Computed values

- double perovskite La2ZnPtO6, substitutional europium on the lanthanum site: r²SCAN with HSE06 band edges zero-phonon line (ZPL) for hole capture at q = -1 2.24 eV, relaxation energy for hole capture in charge state -1 0.37 eV, PL peak position for radiative hole capture by the -1 charge state 1.87 eV
- BaAl4O7 (Pnma), C on O's site, site 8d at 0.19 0.53 0.15: r²SCAN with HSE06 band edges ZPL (e⁻ capture at q = +4) 3.18 eV, reorganization energy for electron capture by the q = +4 defect 2.12 eV, mean energy of the phonons coupled to electron capture by a center of charge +4 92 meV
- monoclinic BaP3 (C2/m, no. 12), substitutional silicon on the phosphorus site, site 4i at 0.41 0 0.02: r²SCAN+rVV10 with HSE06 band edges zero-phonon line (ZPL) for hole capture at q = -1 0.61 eV, relaxation energy for hole capture in charge state -1 0.25 eV, classical energy barrier for hole capture by multiphonon emission at charge -1 0.13 eV, PL peak position for radiative hole capture by the -1 charge state 0.36 eV
- rhombohedral KErO2 (R-3m, no. 166), substitutional carbon on the oxygen site: r²SCAN with HSE06 band edges (remark: further charges may be stable) zero-phonon line (ZPL) for hole capture at q = -1 3.52 eV, relaxation energy for hole capture in charge state -1 0.95 eV, ⟨ħω⟩ (h⁺ capture, initial q = -1) 46 meV, lower bound on the Huang–Rhys factor S for hole capture in charge state -1 20.5, classical energy barrier for hole capture by multiphonon emission at charge -1 1.76 eV, PL peak position for radiative hole capture by the -1 charge state 2.58 eV